Computed values

crystal & symmetry & functional & unit-cell volume (18 atoms) [Å³] \\
\hline
tetragonal Zr5Mg4 & I4/mmm, No. 139 & r2SCAN meta-GGA & 404.0 \\